When Pd₂Pt₆Zn (P4₂/mnm, No. 136) is calculated with DFT-r2SCAN, the lightness in the CIE L*a*b* color space is 88, the CIELAB red-green coordinate a* is 1, the CIELAB b* is 5 and the metric chroma C*ab is 5.
When NbFeNiRu (Pmmm, No. 47) is calculated with DFT-r2SCAN, the lightness in the CIE L*a*b* color space is 84, the CIELAB red-green coordinate a* is 0.00, the CIELAB b* is 0.00 and the metric chroma C*ab is 1.
We ran DFT-r2SCAN on C40 vanadium disilicide and found that its lightness in the CIE L*a*b* color space is 76, its CIELAB red-green coordinate a* is 0.00, its CIELAB b* is 5 and its metric chroma C*ab is 5.
We ran DFT-r2SCAN on BaNi₂P₂ (Fddd, No. 70) and found that its lightness in the CIE L*a*b* color space is 70, its CIELAB red-green coordinate a* is 6, its CIELAB b* is 18 and its metric chroma C*ab is 19.